First-principles data

trigonal Sr₂PtZn₆ (space group P3̄m1); DFT-r2SCAN; reflectivity at 450 nm 66 %; reflectivity at 550 nm 70 %; reflectivity at 633 nm 70 %; reflectivity at 650 nm 71 %